ordered RbO3I0.5Br0.5 (space group Cm), using the Cs2O6IBr cell parameters by DFT-PBE -> computed minimum direct band gap 3.212 eV
CaSn2ZnO4 (space group I4mm), biaxial ε∥ = +2%, (001) plane by PET-OMAD-S+D3(BJ) (machine-learned potential) -> strain energy Es 5.383 meV per atom, avg. in-plane stress (+ = tension) 2.581 GPa